Computed values

Calculations on CaCu3P2 [C2/m] with r2SCAN yield a field gradient Vzz (Ca) of -0.62 ×10²¹ V/m², a field gradient's asymmetry (Ca) of 0.14, a quadrupole coupling size (Ca) of 0.613 MHz and a highest NQR line (Ca) of 0.131 MHz.
Calculations on Ge on Al's site in amorphous AlN (mean over sites, Fermi level at the valence band's top, against Ge and fcc Al) with r2SCAN (remark: the same calculation in HSE06 failed its lab check in oxides; a learned potential made the glass) yield a formation energy (charge +1) of 1.90 eV, a formation energy (charge 0) of 3.57 eV and a formation energy (charge -1) of 5.01 eV.
Calculations on C₁₃H₁₀CdFNO₅ [P1̄] with r²SCAN+rVV10 yield an electrons per atom (filled shells, N 2p) of 3.7, a band centre from the valence band top (filled shells, N 2p) of -4.33 eV, an electrons per atom (filled shells, H 1s) of 0.6, a band centre from the valence band top (filled shells, H 1s) of -5.71 eV, an electrons per atom (filled shells, Cd 4d) of 10 and a band centre from the valence band top (filled shells, Cd 4d) of -6.09 eV.
Calculations on CuAl [Pm3̄m] with r2SCAN yield a unscreened plasma energy of free electrons of 7.34 eV, a lowest plasmon of 16.52 eV, a plasmonic quality −ε1/ε2 at 633 nm of 0.63, a sunlight absorbed by an opaque piece of 24 %, a daylight through a 10 nm film of 10 % and a mean interband ε2 from 800 to 2500 nm of 49.
With r2SCAN, we obtain for Mg₂Pd₃Au₄ [C2/m] an interband ε2 (3 eV) of 9.5 and an interband ε2 (5 eV) of 5.1.
With r2SCAN, we obtain for the Sc₄RuPd₃ (110) surface [P4/mmm] (11.3 Å film) a work function of 3.80 eV.
With r2SCAN, we obtain for V₄GeC₂Sb [P6̄m2] a resistivity times mean free path along worst axis of 19.2 ×10⁻¹⁶ Ω m² and a spin polarisation of current of -19 %.
Calculations on the a-ZrO₂/crystalline TaTiN₂ interface with r²SCAN with HSE06 band edges (remark: a learned potential made the glass; doubtful) yield a hole barrier of 4.275 eV.
With CHGNet 0.3.0 (machine-learned potential), we obtain for bct Si [I4/mmm] (+1.5% uniaxial strain along [001], other dimensions held) an energy relative to the unstrained cell of 2.565 meV/atom and a uniaxial stress, positive in tension of 2.331 GPa.
With r2SCAN, we obtain for Sc₄Pd₂Cu [R3̄m] a bulk modulus of 92 GPa.
With r2SCAN, we obtain for Au4Zr2Se3S3 [Cm] (remark: without LO-TO splitting) a highest zone-center phonon frequency of 402 cm⁻¹.
Calculations on IrCu₄Ag [P3m1] with PBEsol yield a bulk modulus of 185 GPa.
With r²SCAN+rVV10, we obtain for Ti₂AlC (0001) [P6₃/mmc] covered by TiB₂ (0001) [P6/mmm] a work of separation of 8.86 J/m², a shortest distance across of 2.39 Å and a contact potential of 1.39 eV.
With HSE06, we obtain for LaBi₃Cr₄O₁₂ [Pm] a calculated band gap of 3.68 eV.
With r2SCAN, we obtain for V4MoAl [P4/mmm] a states at the Fermi level per eV per atom of its element (V 3d) of 0.50, a states at the Fermi level per eV per atom of its element (Mo 4d) of 0.28 and a states at the Fermi level per eV per atom of its element (Al 3p) of 0.20.
With LDA, we obtain for YRhCoP₂ [I4̄m2] (remark: not the ground state) a volume of 14.0 Å³ per atom.
Calculations on Mg2OS [Pmmn] with r2SCAN yield an isochoric specific heat at 298 K of 0.842 J/(g K).
Calculations on a Ni-on-Mg substitution (NiMg) in AgMg₂GaTe₄ [I4̄2m] with HSE06 yield a transition level above valence band (0/-1) of 1.22 eV and a transition level below conduction band (0/-1) of 0.95 eV.
Calculations on Ta₃In [P4/mmm] with r2SCAN yield a states at the Fermi level per eV per atom of its element (Ta 5d) of 0.55, a states at the Fermi level per eV per atom of its element (In 5s) of 0.015 and a states at the Fermi level per eV per atom of its element (In 5p) of 0.13.
Calculations on Ba₂YBiO₆ [C2/m] with r2SCAN yield a formation energy of -2.67 eV per atom.
With PBEsol, we obtain for RaAlInTe₄ [I222] (+2.4% uniaxial strain along [100], other dimensions held) an energy relative to the unstrained cell of 3.407 meV/atom and a uniaxial stress, positive in tension of 1.230 GPa.
With DD-RSH-CAM, we obtain for a K-on-C substitution (KC) in 4H-SiC (site 2b at 1/3 2/3 0.44) (remark: further charges may be stable) an emission width at 300 K (hole capture at charge +1) of 0.32 eV.
With HSE06, we obtain for a La-on-Al substitution (LaAl) in sapphire (Al₂O₃) a transition level above valence band (+2/+1) of 0.55 eV, a transition level below conduction band (+2/+1) of 7.54 eV, a transition level above valence band (+1/0) of 0.73 eV and a transition level below conduction band (+1/0) of 7.36 eV.
Calculations on GaAl₃SbAs₃ [P3m1] with PET-OMat-S+D3(BJ) (machine-learned potential) (remark: without LO-TO splitting) yield a highest zone-center phonon frequency of 366 cm⁻¹.